| Formula | Space group | Functional | Result |
|---|---|---|---|
| Ta2Nb6W | I4/mmm | r2SCAN | cell volume V (Z = 2) 319.1 Å³; volume per atom 17.73 Å³ |
| fcc elemental tin | - | PET-OMat-S (machine-learned potential) | unit-cell volume 112.0 Å³; number of atoms in the cell 4 |
| hexagonal AlNiSi | P6̄2m, no. 189 | r2SCAN | unit cell volume 114.4 Å³; number of formula units Z 3 |
| orthorhombic BiK₃Se₄ | Cmmm, no. 65 | r2SCAN | unit cell volume 510.4 Å³; number of atoms in the cell 16 |
| MnFeCoGa | F-43m | PBEsol | volume of the unit cell 180.1 Å³; number of atoms in the cell 16 |
| orthorhombic TiBa₂OS₃ | Immm, no. 71 | MS-PBEl | volume of the conventional unit cell (Z = 2) 322.6 Å³ |
| monoclinic ordered Ba₂Al₀.₅In₀.₅SnBi | Pm, no. 6 | PBEsol | conventional cell volume (10 atoms) 365.1 Å³; volume per atom 36.51 Å³ |
| cubic BeFe₂V | Fm3̄m, no. 225 | PBEsol | unit cell volume 160.1 Å³; number of formula units Z 4 |
| BaCaZn2Pb2 | P-3m1 | AM05 | unit cell volume (6 atoms) 166.8 Å³; volume per atom 27.80 Å³ |
| cubic AuZrMgLi | F4̄3m, no. 216 | PBEsol | conventional cell volume 279.4 Å³; number of formula units Z 4; volume per atom 17.46 Å³ |
| CsCl-type caesium bromide | Pm3̄m, no. 221 | PBEsol | volume of the conventional unit cell (Z = 1) 76.34 Å³ |
| tetragonal Rh₂SrAs₂ | I4/mmm, no. 139 | HSE06 | unit cell volume (Z = 2) 196.5 Å³ |
| Ba2AgC | P-1 | r2SCAN | cell volume 1600 Å³; number of atoms in the cell 48 |
| hexagonal Er₅Ge₃N | P6₃/mcm, no. 193 | r2SCAN+rVV10 | unit-cell volume 371.7 Å³; number of atoms in the cell 18 |
| Mg4Mn4Sn3Ge | I4mm | HSE06 | cell volume 512.3 Å³; number of formula units Z 2; volume per atom 21.35 Å³ |
| PdPt3S4 | Fmmm | PET-OMAD-S (machine-learned potential) | cell volume 586.1 Å³; number of formula units Z 4; volume per atom 18.31 Å³ |